Computed values

As$_{3}$AuIr$_{4}$La$_{2}$ (P$\bar{4}$m2, No. 115) was studied in DFT (r2SCAN), where its orbital-resolved DOS at E$_{F}$ for La 5d (eV⁻¹ per La atom) equals 0.29, its orbital-resolved DOS at E$_{F}$ for La 4f (eV⁻¹ per La atom) equals 0.067, its orbital-resolved DOS at E$_{F}$ for Ir 5d (eV⁻¹ per Ir atom) equals 0.32, its orbital-resolved DOS at E$_{F}$ for Au 5d (eV⁻¹ per Au atom) equals 0.11, its orbital-resolved DOS at E$_{F}$ for As 4s (eV⁻¹ per As atom) equals 0.019 and its orbital-resolved DOS at E$_{F}$ for As 4p (eV⁻¹ per As atom) equals 0.18. Within DFT (r2SCAN), AgGa$_{2}$Sr (R$\bar{3}$m, No. 166) is found to have a density of states at the Fermi level of 0.44 per eV per atom. Within DFT (r2SCAN), Ti3NbN4 (Pm-3m) is found to have a Re(ε) at 633 nm of -13 and an imaginary relative permittivity (2nk) at 633 nm of 2.7. Within DFT (PBEsol), the (101) surface of ScCoPd2 (P4/mmm) is found to have a work function of 4.1 eV. Within band alignment in G0W0 (on r²SCAN's bands), the (100) face of magnesium aluminum oxide spinel (remark: a learned potential puts a cut that couldn't be used 0.15 J/m² lower) is found to have a surface ionisation potential of the most stable crystal face from one-shot GW of 8.81 eV and a surface G0W0 electron affinity of -0.01 eV. Within hybrid DFT (HSE06), ordered IrPTe$_{0.75}$S$_{0.25}$ (R3, No. 146) (+3% biaxial (0001) strain at constant perpendicular cell length) is found to have a computed direct gap E$_{g}$,dir of 2.054 eV, an energy relative to the unstrained structure of 36.78 meV atom⁻¹ and an average in-plane stress (σ$_{xx}$ + σ$_{yy}$)/2 (tensile > 0) of 10.39 GPa. the rhombohedral MoS$_{2}$(0001)/InSe(0001) (P$\bar{6}$m2) interface was studied in r²SCAN+rVV10, where its work per unit area to separate the interface into two free surfaces equals 0.27 J m⁻², its minimum distance across the interface d$_{min}$ equals 3.40 angstrom and its interface dipole potential step ΔV equals 0.01 eV. Within r²SCAN+rVV10, Ba5Bi2AsO (Cmc21) is found to have a mean Bader charge on barium atoms of 1.30 e, a mean Bader charge on bismuth atoms of -1.62 e, a mean Bader charge on arsenic atoms of -1.81 e and a mean Bader charge on oxygen atoms of -1.44 e. Within hybrid DFT (HSE06), BaSrAgZn (R3m) (remark: doubtful) is found to have a mean magnitude of the group velocity on the Fermi surface of 4.826 10⁵ m/s. an ErPt$_{2}$/AlGaAs$_{2}$(001) stack was studied in r²SCAN with HSE06 band edges (remark: this method failed its lab check; 4f levels left out), where its n-type Schottky barrier height equals 0.50 eV and its p-type Schottky barrier height equals 1.24 eV. AgNi$_{5}$Sc$_{6}$ (Cmmm, No. 65) was studied in DFT (r2SCAN), where its spectral reflectance R(λ) at 450 nm equals 38 %, its spectral reflectance R(λ) at 550 nm equals 34 %, its spectral reflectance R(λ) at 633 nm equals 38 % and its spectral reflectance R(λ) at 650 nm equals 40 %. CdLa$_{2}$O$_{6}$Si (R$\bar{3}$, No. 148) was studied in DFT (r2SCAN), where its lowest zone-center optical phonon frequency (negative if imaginary) equals 89.13 cm-1, its average electronic part of the relative permittivity equals 4.495, its n$_{∞}$ (orientational average) equals 2.120 and its birefringence Δn (n$_{e}$ − n$_{o}$) equals -0.072. BiCuS (P1) was studied in r²SCAN+SOC (remark: The undoped crystal's own electrons and holes change the coefficient by 10 μV/K or more up to 10²¹ per cm³ at 300 K, up to 10²¹ at 600 K and up to 10²¹ at 900 K, and the second set's often at heavier doping and lower temperature too. Those values, of which some even have their sign reversed, hang on the overlap, and on giving electrons and holes the same relaxation time. r2SCAN can close a real gap. HSE06 gives these bands no gap), where its relaxation-time-normalized electrical conductivity of the undoped crystal along its most conductive axis at 300 K equals 60 ×10¹⁸ per Ω m s, its relaxation-time-normalized electrical conductivity of the undoped crystal along its most conductive axis at 600 K equals 65 ×10¹⁸ per Ω m s, its relaxation-time-normalized electrical conductivity of the undoped crystal along its most conductive axis at 900 K equals 72 ×10¹⁸ per Ω m s, its relaxation-time-normalized conductivity at 300 K (undoped, second-highest principal value) equals 29 ×10¹⁸ per Ω m s, its relaxation-time-normalized conductivity at 600 K (undoped, second-highest principal value) equals 32 ×10¹⁸ per Ω m s and its relaxation-time-normalized conductivity at 900 K (undoped, second-highest principal value) equals 38 ×10¹⁸ per Ω m s. Within r²SCAN+rVV10, B$_{12}$H$_{12}$Ni (C2/c, No. 15) is found to have a 3d-projected electron count per Ni site in the occupied bands of 8.4, a normalized first moment of the occupied Ni 3d projected density of states about the VBM of -2.45 eV, a 2p-projected electron count per B site in the occupied bands of 2.4, a normalized first moment of the occupied B 2p projected density of states about the VBM of -3.29 eV, a 1s-projected electron count per H site in the occupied bands of 0.9 and a normalized first moment of the occupied H 1s projected density of states about the VBM of -3.37 eV. AsGeP (P2$_{1}$, No. 4) was studied in r²SCAN+rVV10, where its phonon free energy F$_{ph}$(50 K) equals 39 meV atom⁻¹, its phonon free energy F$_{ph}$(100 K) equals 36 meV atom⁻¹, its phonon free energy F$_{ph}$(200 K) equals 20 meV atom⁻¹, its phonon free energy F$_{ph}$(298 K) equals -6 meV atom⁻¹, its phonon free energy F$_{ph}$(600 K) equals -127 meV atom⁻¹ and its phonon free energy F$_{ph}$(1000 K) equals -346 meV atom⁻¹. Within hybrid DFT (HSE06), Ag2ZnSnS4 (Fmm2) is found to have a computed band-gap energy of 1.3 eV. Zn at the Al position in Al$_{8}$CuPt$_{2}$Rh (P422, No. 89) (1 out of 16) was studied in DFT (r2SCAN) (remark: doubtful: it includes the strain energy of another functional's geometry), where its substitutional energy equals 0.5 eV. Fr2NaHoCl6 (Fm-3m) was studied in r²SCAN+rVV10 (remark: 4f levels left out), where its energy above hull (E$_{hull}$) equals 0.0 meV atom⁻¹, its ρ equals 4.62 g cm⁻³ and its formation energy E$_{f}$ calculated with spin–orbit coupling (SOC) equals -2.522 eV/atom. C$_{3}$H$_{4}$N$_{4}$ (P$\bar{1}$, No. 2) was studied in r²SCAN+rVV10, where its upper limit of the phonon spectrum equals 3374 cm-1, its highest zone-centre LO frequency equals 3374 cm-1, its average phonon frequency ⟨ω⟩ equals 1104 cm-1, its Debye temperature Θ$_{D}$ based on the mean phonon frequency ⟨ω⟩ equals 2118 K, its largest gap in the phonon spectrum equals 1435 cm-1 and its vibrational energy at 0 K equals 205.3 meV atom⁻¹. Within HISS, Au$_{4}$Hf (I4/m, No. 87) (uniaxial strain ∥ [001]: +1%) is found to have a volume per atom of 18 Å³/atom. Within r²SCAN+SOC, F$_{2}$GeO (P2$_{1}$, No. 4) is found to have a spin splitting of the valence band of 5 meV and an energy separation of the spin-split conduction bands of 0.00 meV. Within rVV10, In$_{2}$S$_{3}$Sn$_{3}$Te$_{3}$ (R3m, No. 160) is found to have an average DOS within approximately ±0.4 eV of the Fermi level of 0.326 states/eV per atom. Within DFT (r2SCAN), Y2PdZn16 (R3m) is found to have a modulus of rigidity (G) of 51 GPa and a tensile modulus of 130 GPa. Within HSE06+SOC, AgAs$_{2}$LaZn (P3m1, No. 156) is found to have a Seebeck coefficient at zero doping and T = 600 K of 71 μV/K and a Seebeck coefficient at zero doping and T = 900 K of 44 μV/K. P6/mmm TaB2(10-11) on P63mc CdSe(0001)A was studied in r²SCAN+rVV10, where its minimum distance across the interface d$_{min}$ equals 2.07 angstrom and its interface dipole potential step ΔV equals 0.34 eV. Within DFT (r2SCAN), the Ga-vacancy pair (Ga$_{\mathrm{Zn}}$–V$_{\mathrm{In}}$) in IGZO (P2/m, No. 10) (long-range-ordered alloy) (remark: Ga_Zn–v_In can rearrange into a lower defect) is found to have a lowest energy found at a separation of 4.85 Å relative to the nearest-neighbor pair (charge state -2) of 0.18 eV and a lowest energy found at a separation of 4.86 Å relative to the nearest-neighbor pair (charge state -2) of 0.16 eV. Within r²SCAN+U+rVV10 shifted to the HSE06 gap, C$_{12}$H$_{24}$Ba$_{2}$Cl$_{2}$N$_{4}$NiO$_{18}$ (P$\bar{1}$, No. 2) is found to have a RI (long-wavelength limit) of 1.65, a clamped-ion dielectric permittivity ε(∞) of 2.72, a RI at 589 nm of 1.68, a zero-frequency electronic birefringence Δn(0) of 0.199, a birefringence at 589 nm of 0.221 and an Abbe number of 32. Cu5Ge (Cmmm) was studied in r²SCAN+D3(BJ)-ATM, where its E$_{f}$ equals 0.0 eV/atom. MnO$_{8}$PbS$_{2}$ (P4$_{3}$2$_{1}$2, No. 96) was studied in r²SCAN+U, where its average Bader volume of Pb equals 20.8 Å3, its average Bader volume of Mn equals 10.5 Å3, its average Bader volume of S equals 3.5 Å3 and its average Bader volume of O equals 15.0 Å3. Zr on La's site in LaPS4 (I41/acd) (site 8a at 0 0.25 0.38) was studied in r²SCAN+rVV10 with HSE06 band edges, where its ZPL (h⁺ capture at q = 0) equals 2.41 eV, its lattice reorganization energy λ (h⁺ capture, initial q = 0) equals 0.51 eV, its mean phonon energy of the q → q + 1 hole-capture transition with q = 0 equals 24 meV, its lower-bound estimate of the Huang–Rhys parameter S for hole trapping in charge state 0 equals 21.2, its classical hole capture barrier from the configuration coordinate diagram (initial charge 0) equals 1.73 eV and its photoluminescence peak energy for radiative recombination of a valence-band hole with the defect in charge state 0 equals 1.89 eV. Within r²SCAN+D3(BJ)-ATM, Cl at the S position (site 2 of 3) in S$_{3}$SeSnTa (P3m1, No. 156) (1 out of 12) is found to have a substitutional energy of 0.1 eV. Ac$_{4}$Co$_{3}$NaO$_{12}$ (Im$\bar{3}$, No. 204) was studied in r²SCAN+U, where its average Bader volume of Na equals 5.9 Å3, its average Bader volume of Co equals 6.8 Å3, its average Bader volume of Ac equals 19.8 Å3 and its average Bader volume of O equals 11.5 Å3.